First-principles data

When the silver uranium bromide AgUBr<sub>6</sub> [P-31m, #162] is calculated with r2SCAN+rVV10, the second-order elastic constant C<sub>11</sub> is 20.8 GPa, the second-order elastic constant C<sub>12</sub> is 6.0 GPa, the second-order elastic constant C<sub>13</sub> is 3.9 GPa, the second-order elastic constant C<sub>33</sub> is 43.7 GPa, the second-order elastic constant C<sub>44</sub> is 2.3 GPa and the second-order elastic constant C<sub>15</sub> is 1.6 GPa.
We ran r2SCAN on the palladium boride Pd<sub>3</sub>B [P6<sub>3</sub>22, #182] and found that its second-order elastic constant C<sub>11</sub> is 247 GPa, its second-order elastic constant C<sub>12</sub> is 161 GPa, its second-order elastic constant C<sub>13</sub> is 152 GPa, its second-order elastic constant C<sub>33</sub> is 238 GPa and its second-order elastic constant C<sub>44</sub> is 57.7 GPa.
We ran r2SCAN on HfZrCu<sub>2</sub>Ga<sub>2</sub> intermetallic [P-6m2, #187] and found that its second-order elastic constant C<sub>11</sub> is 259 GPa, its second-order elastic constant C<sub>12</sub> is 94.5 GPa, its second-order elastic constant C<sub>13</sub> is 77.2 GPa, its second-order elastic constant C<sub>33</sub> is 213 GPa and its second-order elastic constant C<sub>44</sub> is 105 GPa.
When LaNiCuAl<sub>5</sub> intermetallic [Imm2, #44] is calculated with r2SCAN, the second-order elastic constant C<sub>11</sub> is 188 GPa, the second-order elastic constant C<sub>12</sub> is 66.4 GPa, the second-order elastic constant C<sub>13</sub> is 45.0 GPa, the second-order elastic constant C<sub>22</sub> is 192 GPa, the second-order elastic constant C<sub>23</sub> is 61.2 GPa and the second-order elastic constant C<sub>33</sub> is 176 GPa.
We ran r2SCAN on the barium strontium gallium silicide BaSr<sub>2</sub>Ga<sub>2</sub>Si<sub>2</sub> [Immm, #71] and found that its second-order elastic constant C<sub>11</sub> is 111 GPa, its second-order elastic constant C<sub>12</sub> is 17.5 GPa, its second-order elastic constant C<sub>13</sub> is 19.3 GPa, its second-order elastic constant C<sub>22</sub> is 86.7 GPa, its second-order elastic constant C<sub>23</sub> is 27.1 GPa and its second-order elastic constant C<sub>33</sub> is 90.4 GPa.
We ran r2SCAN on the titanium tin vanadium sulfide TiSn<sub>2</sub>V<sub>2</sub>S<sub>6</sub> [C2/m, #12] and found that its second-order elastic constant C<sub>44</sub> is 18.1 GPa, its second-order elastic constant C<sub>55</sub> is 21.0 GPa, its second-order elastic constant C<sub>66</sub> is 35.3 GPa, its second-order elastic constant C<sub>15</sub> is 0.8 GPa, its second-order elastic constant C<sub>25</sub> is -1.9 GPa and its second-order elastic constant C<sub>35</sub> is -1.2 GPa.
We ran r2SCAN on Au<sub>4</sub>InGeSb<sub>2</sub> [Fmmm, #69] and found that its second-order elastic constant C<sub>11</sub> is 111 GPa, its second-order elastic constant C<sub>12</sub> is 103 GPa, its second-order elastic constant C<sub>13</sub> is 50.4 GPa, its second-order elastic constant C<sub>22</sub> is 113 GPa, its second-order elastic constant C<sub>23</sub> is 49.9 GPa and its second-order elastic constant C<sub>33</sub> is 151 GPa.
When Ba<sub>2</sub>Pd<sub>6</sub>GaSn intermetallic [C2/m, #12] is calculated with r2SCAN, the second-order elastic constant C<sub>44</sub> is 33.8 GPa, the second-order elastic constant C<sub>55</sub> is 24.0 GPa, the second-order elastic constant C<sub>66</sub> is 27.4 GPa, the second-order elastic constant C<sub>15</sub> is -7.4 GPa, the second-order elastic constant C<sub>25</sub> is -13.6 GPa and the second-order elastic constant C<sub>35</sub> is -9.1 GPa.
When C8H10ClN3O [P-1] is calculated with r2SCAN+rVV10, the second-order elastic constant C<sub>45</sub> is -3.6 GPa, the second-order elastic constant C<sub>46</sub> is 1.7 GPa and the second-order elastic constant C<sub>56</sub> is 0.0 GPa.
We ran r2SCAN+U on kotoite-type Ni<sub>3</sub>(BO<sub>3</sub>)<sub>2</sub> and found that its second-order elastic constant C<sub>11</sub> is 337 GPa, its second-order elastic constant C<sub>12</sub> is 123 GPa, its second-order elastic constant C<sub>13</sub> is 109 GPa, its second-order elastic constant C<sub>22</sub> is 255 GPa, its second-order elastic constant C<sub>23</sub> is 83.3 GPa and its second-order elastic constant C<sub>33</sub> is 304 GPa.
We ran r2SCAN on L21 TmPd₂In and found that its second-order elastic constant C<sub>11</sub> is 157 GPa, its second-order elastic constant C<sub>12</sub> is 103 GPa and its second-order elastic constant C<sub>44</sub> is 52.5 GPa.
We ran r2SCAN on Sr<sub>2</sub>CaAu<sub>2</sub> intermetallic [P4/mbm, #127] and found that its second-order elastic constant C<sub>11</sub> is 55.9 GPa, its second-order elastic constant C<sub>12</sub> is 26.0 GPa, its second-order elastic constant C<sub>13</sub> is 31.8 GPa, its second-order elastic constant C<sub>33</sub> is 52.3 GPa, its second-order elastic constant C<sub>44</sub> is 20.2 GPa and its second-order elastic constant C<sub>66</sub> is 16.3 GPa.
When the barium platinum zinc germanide Ba<sub>2</sub>Pt<sub>6</sub>ZnGe [C2/m, #12] is calculated with r2SCAN, the second-order elastic constant C<sub>44</sub> is 36.2 GPa, the second-order elastic constant C<sub>55</sub> is 30.2 GPa, the second-order elastic constant C<sub>66</sub> is 48.9 GPa, the second-order elastic constant C<sub>15</sub> is -5.2 GPa, the second-order elastic constant C<sub>25</sub> is -14.1 GPa and the second-order elastic constant C<sub>35</sub> is -3.1 GPa.
We ran r2SCAN on the nickel cobalt telluride NiCo<sub>2</sub>Te<sub>4</sub> [C2/m, #12] and found that its second-order elastic constant C<sub>11</sub> is 113 GPa, its second-order elastic constant C<sub>12</sub> is 35.5 GPa, its second-order elastic constant C<sub>13</sub> is 40.0 GPa, its second-order elastic constant C<sub>22</sub> is 149 GPa, its second-order elastic constant C<sub>23</sub> is 58.0 GPa and its second-order elastic constant C<sub>33</sub> is 134 GPa.
We ran r2SCAN+rVV10 on ZnN<sub>4</sub>H<sub>8</sub>Cl<sub>2</sub> [C2/m, #12] and found that its second-order elastic constant C<sub>46</sub> is 3.3 GPa.
We ran r2SCAN on Sc<sub>4</sub>Rh<sub>2</sub>PdAu intermetallic [R-3m, #166] and found that its second-order elastic constant C<sub>11</sub> is 188 GPa, its second-order elastic constant C<sub>12</sub> is 108 GPa, its second-order elastic constant C<sub>13</sub> is 101 GPa, its second-order elastic constant C<sub>33</sub> is 193 GPa, its second-order elastic constant C<sub>44</sub> is 36.2 GPa and its second-order elastic constant C<sub>14</sub> is -7.9 GPa.
We ran r2SCAN on Cu<sub>2</sub>In<sub>2</sub>TeS<sub>3</sub> [C2, #5] and found that its second-order elastic constant C<sub>46</sub> is 0.4 GPa.
We ran r2SCAN on Sr4BiO7 [P21] and found that its second-order elastic constant C<sub>44</sub> is 39.5 GPa, its second-order elastic constant C<sub>55</sub> is 53.2 GPa, its second-order elastic constant C<sub>66</sub> is 38.7 GPa, its second-order elastic constant C<sub>15</sub> is -21.4 GPa, its second-order elastic constant C<sub>25</sub> is -0.1 GPa and its second-order elastic constant C<sub>35</sub> is -1.3 GPa.
When TiGeO<sub>4</sub> [Cmmm, #65] is calculated with r2SCAN, the second-order elastic constant C<sub>44</sub> is 122 GPa, the second-order elastic constant C<sub>55</sub> is 166 GPa and the second-order elastic constant C<sub>66</sub> is 55.9 GPa.
We ran r2SCAN on the platinum gold oxide Pt<sub>3</sub>AuO<sub>6</sub> [Cmmm, #65] and found that its second-order elastic constant C<sub>44</sub> is 4.0 GPa, its second-order elastic constant C<sub>55</sub> is 48.8 GPa and its second-order elastic constant C<sub>66</sub> is 124 GPa.
When CaSe2O5 [Pbcn] is calculated with r2SCAN, the second-order elastic constant C<sub>11</sub> is 67.7 GPa, the second-order elastic constant C<sub>12</sub> is 26.7 GPa, the second-order elastic constant C<sub>13</sub> is 44.8 GPa, the second-order elastic constant C<sub>22</sub> is 76.7 GPa, the second-order elastic constant C<sub>23</sub> is 28.8 GPa and the second-order elastic constant C<sub>33</sub> is 61.1 GPa.
We ran r2SCAN on the zinc nickel selenide Zn<sub>4</sub>NiSe<sub>5</sub> [P1, #1] and found that its second-order elastic constant C<sub>24</sub> is 1.9 GPa, its second-order elastic constant C<sub>25</sub> is -7.2 GPa, its second-order elastic constant C<sub>26</sub> is -2.3 GPa, its second-order elastic constant C<sub>34</sub> is -10.5 GPa, its second-order elastic constant C<sub>35</sub> is 1.9 GPa and its second-order elastic constant C<sub>36</sub> is -2.3 GPa.
We ran r2SCAN+U on the calcium molybdenum oxide CaMo<sub>2</sub>O<sub>4</sub> [Cmcm, #63] and found that its second-order elastic constant C<sub>44</sub> is 80.0 GPa, its second-order elastic constant C<sub>55</sub> is 52.2 GPa and its second-order elastic constant C<sub>66</sub> is 116 GPa.
When NiAgIn [Cmcm] is calculated with r2SCAN, the second-order elastic constant C<sub>11</sub> is 136 GPa, the second-order elastic constant C<sub>12</sub> is 91.8 GPa, the second-order elastic constant C<sub>13</sub> is 105 GPa, the second-order elastic constant C<sub>22</sub> is 133 GPa, the second-order elastic constant C<sub>23</sub> is 87.5 GPa and the second-order elastic constant C<sub>33</sub> is 208 GPa.
When Ti<sub>4</sub>Ta<sub>4</sub>Mo<sub>3</sub> intermetallic [C2/m, #12] is calculated with r2SCAN, the second-order elastic constant C<sub>11</sub> is 260 GPa, the second-order elastic constant C<sub>12</sub> is 161 GPa, the second-order elastic constant C<sub>13</sub> is 131 GPa, the second-order elastic constant C<sub>22</sub> is 258 GPa, the second-order elastic constant C<sub>23</sub> is 130 GPa and the second-order elastic constant C<sub>33</sub> is 257 GPa.
When La5Co3 [P-1] is calculated with r2SCAN, the second-order elastic constant C<sub>11</sub> is 60.3 GPa, the second-order elastic constant C<sub>12</sub> is 26.2 GPa, the second-order elastic constant C<sub>13</sub> is 29.7 GPa, the second-order elastic constant C<sub>22</sub> is 55.5 GPa, the second-order elastic constant C<sub>23</sub> is 30.2 GPa and the second-order elastic constant C<sub>33</sub> is 49.4 GPa.
When Ti<sub>2</sub>MnRh<sub>2</sub>CuGa<sub>2</sub> [P-4m2, #115] is calculated with r2SCAN, the second-order elastic constant C<sub>11</sub> is 326 GPa, the second-order elastic constant C<sub>12</sub> is 111 GPa, the second-order elastic constant C<sub>13</sub> is 156 GPa, the second-order elastic constant C<sub>33</sub> is 268 GPa, the second-order elastic constant C<sub>44</sub> is 111 GPa and the second-order elastic constant C<sub>66</sub> is 71.5 GPa.
When the yttrium copper oxide Y<sub>2</sub>Cu<sub>2</sub>O<sub>5</sub> [Pna2<sub>1</sub>, #33] is calculated with r2SCAN, the second-order elastic constant C<sub>11</sub> is 222 GPa, the second-order elastic constant C<sub>12</sub> is 76.5 GPa, the second-order elastic constant C<sub>13</sub> is 110 GPa, the second-order elastic constant C<sub>22</sub> is 196 GPa, the second-order elastic constant C<sub>23</sub> is 86.3 GPa and the second-order elastic constant C<sub>33</sub> is 217 GPa.
We ran r2SCAN on PbUO4 [Pbcm] and found that its second-order elastic constant C<sub>44</sub> is 33.4 GPa, its second-order elastic constant C<sub>55</sub> is 26.1 GPa and its second-order elastic constant C<sub>66</sub> is 22.2 GPa.
We ran r2SCAN on Ba3Co4Si16 [I4/mmm] and found that its second-order elastic constant C<sub>11</sub> is 153 GPa, its second-order elastic constant C<sub>12</sub> is 68.4 GPa, its second-order elastic constant C<sub>13</sub> is 86.5 GPa, its second-order elastic constant C<sub>33</sub> is 123 GPa, its second-order elastic constant C<sub>44</sub> is 6.7 GPa and its second-order elastic constant C<sub>66</sub> is 63.5 GPa.
When the erbium molybdenum carbide Er<sub>2</sub>Mo<sub>2</sub>C<sub>3</sub> [C2/m, #12] is calculated with r2SCAN, the second-order elastic constant C<sub>44</sub> is 109 GPa, the second-order elastic constant C<sub>55</sub> is 114 GPa, the second-order elastic constant C<sub>66</sub> is 121 GPa, the second-order elastic constant C<sub>15</sub> is 28.7 GPa, the second-order elastic constant C<sub>25</sub> is 3.6 GPa and the second-order elastic constant C<sub>35</sub> is 53.1 GPa.
We ran r2SCAN on Sc<sub>5</sub>Ga<sub>4</sub> intermetallic [C2/m, #12] and found that its second-order elastic constant C<sub>11</sub> is 131 GPa, its second-order elastic constant C<sub>12</sub> is 56.4 GPa, its second-order elastic constant C<sub>13</sub> is 41.8 GPa, its second-order elastic constant C<sub>22</sub> is 129 GPa, its second-order elastic constant C<sub>23</sub> is 60.0 GPa and its second-order elastic constant C<sub>33</sub> is 140 GPa.